Calculated properties

At the r2SCAN level, HgB$_4$O$_6$F$_2$ [P$\bar{1}$, #2] shows a ⟨V$_{Bader}$⟩(Hg) of 19.9 Å3, a ⟨V$_{Bader}$⟩(B) of 1.3 Å3, a ⟨V$_{Bader}$⟩(O) of 14.9 Å3 and a ⟨V$_{Bader}$⟩(F) of 14.8 Å3.
According to r2SCAN, NiSrAs [P6$_3$/mmc, #194] has a reflectance dip wavelength of 610 nm and a dip reflectivity R$_{dip}$ of 42 %.
At the r2SCAN level, Y5Al [C2/m] shows a formation energy per atom of -0.12 eV atom⁻¹.
According to LDA, MnHoO$_3$ [P6$_3$cm, #185] has a C$_{33}$ of 378 GPa, a C$_{44}$ of 99.1 GPa and a C$_{66}$ of 61.6 GPa.
According to r2SCAN, Al$_2$Bi$_2$SrO$_7$ [R32, #155] (absolute temperature 300 K) has a median v$_g$ of heat-carrying phonons of 1.8 km s⁻¹.
At the r2SCAN level, copper magnesium oxide (CuMgO₂) [I4₁/amd, No. 141] (absolute temperature 300 K) shows a frequency at 50% cumulative lattice thermal conductivity of 91 cm-1 and a frequency at 90% cumulative lattice thermal conductivity of 268 cm-1.
According to PBEsol, Sn$_2$Cu$_3$S$_2$ [R$\bar{3}$m, #166] has a density of states N(E) averaged over approximately E$_F$ ± 0.2 eV of 0.435 states/eV per atom, a shear modulus (VRH average) of 24.51 GPa, an aggregate Young's modulus Y (VRH) of 65.21 GPa, a C$_{11}$ of 90.07 GPa, a C$_{12}$ of 40.04 GPa and a C$_{13}$ of 45.80 GPa.
According to r2SCAN, a (10$\bar{1}$0)-oriented MoBa$_3$N$_3$ surface [P6$_3$/m, #176] has a work function of 2.29 eV.
At the r2SCAN level, a (11$\bar{2}$0)-oriented Zn$_2$BeSeTe$_2$ surface [P3m1, #156] (10.2 Å thick layer) shows a calculated smallest direct gap of 2.327 eV.
At the r2SCAN level, the Mössbauer signal from 119Sn nuclei in Sn$_3$Pt$_2$NiY$_3$ [P$\bar{6}$2m, #189] shows an isomeric shift of Sn referred to CaSnO$_3$ or SnO$_2$ of 1.68 mm/s, a nuclear quadrupole splitting of Sn of -0.66 mm/s, an EFG tensor eigenvalue V$_{zz}$ for Sn of 7.92 ×10²¹ V/m² and an EFG asymmetry parameter η at the Sn site of 0.15.
At the r2SCAN+rVV10 level, 49.5In$_2$O$_3$·33.9Ga$_2$O$_3$·16.5HfO$_2$ glass (remark: a learned potential made the glass) shows a harmonic heat capacity at 500 K of 0.445 kJ/(kg K) and a harmonic heat capacity at 600 K of 0.459 kJ/(kg K).
According to HSE06 with spin–orbit coupling, Bi$_4$GeTe$_6$S [P$\bar{3}$m1, #164] has an intrinsic S$_{aa}$(600 K) of -42 μV/K.